compound, symmetry, theory, remark, result
Ag4InGaO8, I-4, MACE-MPA-0 (machine-learned potential), -, cell volume V 338.0 Å³; number of formula units Z 2
IrCoNi2Al4, Fmmm, GGA-PBEsol, -, cell volume V 776.9 Å³; number of atoms in the cell 64
ZrNbSiGe, Pmmm, GGA-PBEsol, -, cell volume V (4 atoms) 68.01 Å³; volume per atom 17.00 Å³
V15Co, Cmmm, SevenNet-0 (machine-learned potential), doubtful: it relaxed to a cell whose proportions differ from the given one's by over 8%, cell volume V 423.6 Å³; number of formula units Z 2; volume per atom 13.24 Å³
Ba2Ag2SnAs, P-6m2, MACE-MPA-0 (machine-learned potential), -, cell volume V (6 atoms) 185.5 Å³
Ca3CdSe4, Pm-3m, r2SCAN+rVV10, -, cell volume V (8 atoms) 200.3 Å³
Rh3Zn, Imm2, MACE-MPA-0 (machine-learned potential), -, cell volume V (8 atoms) 112.2 Å³; volume per atom 14.03 Å³
BiCuTeBr2, P3m1, HSEsol, -, cell volume V (Z = 1) 150.4 Å³
CsPbCl3, Amm2, PET-OMat-S (machine-learned potential), -, cell volume V (Z = 4) 735.0 Å³
Co3Mn2Al2Ni, P-4m2, GGA-PBEsol, -, cell volume V 90.41 Å³; number of atoms in the cell 8
Sc2Se3, P21/m, r2SCAN+rVV10, -, cell volume V (Z = 2) 242.7 Å³
GeMoO5, Cc, r2SCAN+rVV10, -, cell volume V (140 atoms) 1519 Å³